With DFT-r2SCAN, we obtain for orthorhombic Sr2AgGeSi2 (No. 69) a wavelength of the dip in reflectivity of 400 nm and a reflectance at the local minimum of the reflection spectrum of 41 %.

Calculations on hexagonal La-Ni-In compound LaNiIn (No. 189) with DFT-r2SCAN yield a wavelength of the dip in reflectivity of 520 nm and a reflectance at the local minimum of the reflection spectrum of 51 %.